Calculated properties

[DFT-r2SCAN] Hf₄Zn₂CN (P-3m1, no. 164): reflectance at a wavelength of 450 nm = 44 %, reflectance at a wavelength of 550 nm = 46 %, reflectance at a wavelength of 633 nm = 50 %, reflectance at a wavelength of 650 nm = 49 %
[DFT-r2SCAN] alpha-Ta₃P: reflectance at a wavelength of 450 nm = 51 %, reflectance at a wavelength of 550 nm = 54 %, reflectance at a wavelength of 633 nm = 55 %, reflectance at a wavelength of 650 nm = 55 %
[DFT-r2SCAN] CrNi₉In₂ (P4/mmm, no. 123): reflectance at a wavelength of 450 nm = 60 %, reflectance at a wavelength of 550 nm = 67 %, reflectance at a wavelength of 633 nm = 71 %, reflectance at a wavelength of 650 nm = 71 %
[DFT-r2SCAN] Sr₃Pd₂Al₉ (Immm, no. 71): reflectance at a wavelength of 450 nm = 55 %, reflectance at a wavelength of 550 nm = 56 %, reflectance at a wavelength of 633 nm = 58 %, reflectance at a wavelength of 650 nm = 58 %
[DFT-r2SCAN] YNi₂Ge₂ (P4/nmm, no. 129): reflectance at a wavelength of 450 nm = 40 %, reflectance at a wavelength of 550 nm = 43 %, reflectance at a wavelength of 633 nm = 53 %, reflectance at a wavelength of 650 nm = 56 %
[DFT-r2SCAN] Sc₂PtGa₂ (P4/mbm, no. 127): reflectance at a wavelength of 450 nm = 48 %, reflectance at a wavelength of 550 nm = 45 %, reflectance at a wavelength of 633 nm = 44 %, reflectance at a wavelength of 650 nm = 45 %
[DFT-r2SCAN] CaCuIn (P-62m, no. 189): reflectance at a wavelength of 450 nm = 47 %, reflectance at a wavelength of 550 nm = 66 %, reflectance at a wavelength of 633 nm = 65 %, reflectance at a wavelength of 650 nm = 65 %
[r²SCAN+rVV10] Cs₂Hg₂SnBr₄ (I4/mmm, no. 139): reflectance at a wavelength of 450 nm = 23 %, reflectance at a wavelength of 550 nm = 22 %, reflectance at a wavelength of 633 nm = 34 %, reflectance at a wavelength of 650 nm = 40 %
[DFT-r2SCAN] NbZnGa₂ (P4/mmm, no. 123): reflectance at a wavelength of 450 nm = 43 %, reflectance at a wavelength of 550 nm = 46 %, reflectance at a wavelength of 633 nm = 49 %, reflectance at a wavelength of 650 nm = 49 %
[DFT-r2SCAN] Ag₂Au (Immm, no. 71): reflectance at a wavelength of 450 nm = 59 %, reflectance at a wavelength of 550 nm = 91 %, reflectance at a wavelength of 633 nm = 93 %, reflectance at a wavelength of 650 nm = 93 %
[DFT-r2SCAN] Mg₂Pd₃Si (R-3m, no. 166): reflectance at a wavelength of 450 nm = 54 %, reflectance at a wavelength of 550 nm = 61 %, reflectance at a wavelength of 633 nm = 66 %, reflectance at a wavelength of 650 nm = 66 %
[DFT-r2SCAN] Ru2VGa (P4/mmm): reflectance at a wavelength of 450 nm = 63 %, reflectance at a wavelength of 550 nm = 60 %, reflectance at a wavelength of 633 nm = 58 %, reflectance at a wavelength of 650 nm = 57 %
[DFT-r2SCAN] FeNiPdPt (I-4m2, no. 119): reflectance at a wavelength of 450 nm = 66 %, reflectance at a wavelength of 550 nm = 67 %, reflectance at a wavelength of 633 nm = 68 %, reflectance at a wavelength of 650 nm = 68 %
[DFT-r2SCAN] Dy₄RhCd (F-43m, no. 216): reflectance at a wavelength of 450 nm = 58 %, reflectance at a wavelength of 550 nm = 54 %, reflectance at a wavelength of 633 nm = 51 %, reflectance at a wavelength of 650 nm = 51 %
[DFT-r2SCAN] Zr₃Sn₄Sb₂ (C2, no. 5): reflectance at a wavelength of 450 nm = 57 %, reflectance at a wavelength of 550 nm = 61 %, reflectance at a wavelength of 633 nm = 59 %, reflectance at a wavelength of 650 nm = 59 %
[DFT-r2SCAN] Hf3IrAl3Ge2 (P-62m): reflectance at a wavelength of 450 nm = 45 %, reflectance at a wavelength of 550 nm = 55 %, reflectance at a wavelength of 633 nm = 54 %, reflectance at a wavelength of 650 nm = 53 %